Calculated properties

DFT-PBEsol predicts that B12C2Ga (R-3m) has a conventional cell volume (hexagonal axes) of 350.8 Å³, a number of formula units Z of 3 and a volume per atom of 7.795 Å³. r2SCAN+rVV10 predicts that F4FeRb (Pbcm) has a conventional cell volume (24 atoms) of 357.4 Å³. DFT (r2SCAN) predicts that As4BeSn2Zn (I-4) has a conventional cell volume (16 atoms) of 379.5 Å³. DFT-PBE predicts that HgMgS3Zn (P3m1) has a volume of the conventional unit cell of 142.1 Å³ and a number of atoms in the cell of 6. DFT-PBE gives DyPtAuIn (F-43m) a cell volume V (Z = 4) of 329.1 Å³. LAK predicts that Al2Ru4TiW (P4/mmm) has a unit cell volume (Z = 1) of 114.9 Å³. r2SCANh gives Ag8Al7Cd16S32Sb (I-42m) a cell volume V of 3018 Å³ and a number of formula units Z of 2. SevenNet-0 (machine-learned potential) predicts that Co3GeSc2 (P63/mmc) has a unit-cell volume (Z = 2) of 170.3 Å³. r2SCAN+rVV10 predicts that C4N3Tl (R-3c) has a cell volume V (hexagonal axes) of 748.8 Å³ and a number of formula units Z of 6. DFT (r2SCAN) gives Ta2TiCo9 (R3m) a unit cell volume (hexagonal axes) of 414.4 Å³ and a number of formula units Z of 3. DFT-PBE predicts that K2TaNbO6 (R3m) has a unit cell volume (hexagonal axes) of 397.1 Å³, a number of formula units Z of 3 and a volume per atom of 13.24 Å³. r2SCAN+D3(BJ) predicts that As2STe2 (C2/m) has a volume of the conventional unit cell of 522.7 Å³ and a number of atoms in the cell of 20. DFT-PBEsol gives CaMg2Se3 (Immm) a cell volume V of 263.9 Å³ and a number of atoms in the cell of 12. r2SCAN+U predicts that La2CuFeO6 (C2/m) has a conventional cell volume of 236.0 Å³ and a number of atoms in the cell of 20. DFT (r2SCAN) predicts that Gd2PdSb4 (P-4m2) has a unit-cell volume of 185.1 Å³ and a number of atoms in the cell of 7. MACE-MPA-0 (machine-learned potential) predicts that Bi2O8Sb4Te (P-1) has a cell volume of 340.1 Å³ and a number of formula units Z of 1. DFT-PBEsol gives B1 FNa a unit-cell volume (Z = 4) of 99.41 Å³. DFT-PBEsol predicts that ZnZr7 (Cmm2) has a cell volume V (Z = 2) of 340.6 Å³. PBE+D4 predicts that chalcopyrite AgAlSe2 has a volume of the conventional unit cell (16 atoms) of 389.7 Å³. r2SCAN+rVV10 predicts that Ba2MnO4 (I4/mmm) has a cell volume (Z = 2) of 201.2 Å³. PET-MAD-S 1.6 (machine-learned potential) gives CuNbP2 (R-3m) (remark: doubtful: it relaxed to a cell whose proportions differ from the given one's by over 8%) a volume of the unit cell (hexagonal axes, 12 atoms) of 186.3 Å³. HSE06+D3 gives C2CuN3 (Cmcm) a unit cell volume (24 atoms) of 347.7 Å³ and a volume per atom of 14.49 Å³. DFT (r2SCAN) gives Pb2Rh (I4/mcm) a unit cell volume (12 atoms) of 265.9 Å³. DFT (r2SCAN) predicts that FGa3MnNb12O35 (P1) has a unit cell volume of 616.7 Å³ and a number of atoms in the cell of 52.